Compound  Space group  Functional  E_coh (AFQMC) [eV atom⁻¹]  Correlation fraction of the cohesive energy (E_coh^corr/E_coh) [%]
SiSe  Cmc21  AFQMC on cohesion (with the RPA's size correction)  4.05  43